First-principles data

SrCu (space group P63/mmc)
functional: r2SCAN meta-GGA
volume of the conventional unit cell (8 atoms): 249.6 Å³

Sc₂InGaO₆ (space group P-3m1, trigonal)
functional: MACE-MPA-0 (machine-learned potential)
volume of the conventional unit cell (10 atoms): 125.9 Å³

SnCu (space group R-3m)
functional: BEEF-vdW
volume of the conventional unit cell (hexagonal axes): 119.0 Å³
number of atoms in the cell: 6

dipotassium monoxide (space group P-62m, hexagonal)
functional: r2SCAN meta-GGA
volume of the conventional unit cell: 175.2 Å³
number of atoms in the cell: 9

KLi₅O₃ (space group P2₁/m, monoclinic)
functional: r2SCAN+rVV10
volume of the conventional unit cell (Z = 2): 183.1 Å³

ordered Sn₀.₂₅Si₀.₇₅O₂ (space group C2/m, monoclinic)
functional: SevenNet-l3i5+D3(BJ) (machine-learned potential)
volume of the conventional unit cell (24 atoms): 212.4 Å³
volume per atom: 8.851 Å³

Co2BiSbO6 (space group R-3)
functional: r2SCAN meta-GGA
volume of the conventional unit cell (hexagonal axes): 393.2 Å³
number of formula units Z: 3

Na₅HgF₈ (space group I-4, tetragonal)
functional: r2SCAN meta-GGA
volume of the conventional unit cell (28 atoms): 335.2 Å³

palladous oxide (space group Fm-3m, cubic)
functional: r2SCAN meta-GGA
volume of the conventional unit cell: 90.62 Å³
number of atoms in the cell: 8

calcium manganese oxide (space group P6₃/mmc, hexagonal)
functional: r2SCAN meta-GGA
remark: not the ground state
volume of the conventional unit cell (20 atoms): 221.2 Å³
volume per atom: 11.06 Å³

Sr₂YAsO₆ (space group R-3, rhombohedral)
functional: r2SCAN meta-GGA
volume of the conventional unit cell (hexagonal axes): 387.9 Å³
number of atoms in the cell: 30

Ta₃Ga₂Si₄ (space group Fddd, orthorhombic)
functional: r2SCAN meta-GGA
volume of the conventional unit cell (Z = 8): 1077 Å³
volume per atom: 14.96 Å³